Computed values

GaCu₃Y₂ (#69) by r2SCAN → atomic volume 18.9 Å³ per atom
Cu2MgSiTe3S (Cm), interstitial H by r2SCAN+rVV10 with HSE06 band edges → (+1/-1) CTL above the VBM 0.46 eV, (+1/-1) CTL below the CBM 1.26 eV
MnBi₂Cs₂S₅ (#62) by r2SCAN → mean-field ordering temperature 231 K, paramagnetic Curie–Weiss temperature -230 K, energy width of the spin-wave spectrum 24 meV, fastest spin-wave speed 14 km s⁻¹
Pb2GdSbO6 (C2/m) by r2SCAN → electron effective mass m* parallel to the reciprocal axis a* 0.26 m₀, electron effective mass along [010] 0.43 m₀, electron effective mass along c 0.69 m₀
CrCl2 (Pnnm) by revTPSS → E_f -0.95 eV per atom; vs observed: formation enthalpy -395.4 kJ/mol (orthorhombic, 298 K)
Bi₂PbIn₂ (#12) by r2SCAN (remark: doubtful) → E_f 0.05 eV per atom
Ru₂Hg₂O₇ (#227) by r2SCAN → bulk/shear modulus ratio 2.20, longitudinal acoustic velocity 5.74 km s⁻¹, shear wave velocity 3.05 km s⁻¹, average sound speed v_avg 3.41 km s⁻¹, Debye temperature 442 K, minimum lattice contribution to the thermal conductivity 1.2 W m-1 K-1
PdAu2Sn4 (C2/m) by r2SCAN → ω_p 6.13 eV, √⟨v_F²⟩ 9.86 ×10⁵ m/s, resistivity–mean free path product (ρλ) 13.7 ×10⁻¹⁶ Ω m², smallest intraband plasma frequency 4.74 eV, maximum plasma energy ħω_p 7.24 eV, product of resistivity and electron mean free path along the most favourable axis 10.5 ×10⁻¹⁶ Ω m²